DFT results

HSE06+BSE run on K5HF4 (R-3m) finished: binding energy of the lowest zero-momentum exciton = 1.851 eV, lowest bright exciton energy = 3.906 eV, RI at 589 nm (incl. excitons) = 1.561